{"compound": "AgAuAl2O4", "space_group": "P-6m2", "method": "LDA", "volume of the conventional unit cell (Z = 1) [Å³]": 85.78, "volume per atom [Å³]": 10.72}